First-principles data

LiSc2Ga (Fm-3m), element: Li
functional: DFT (r2SCAN)
mean Li extraction potential from full to zero Li content: 0.49 V
energy relative to competing phases after complete removal of lithium: 211 meV per atom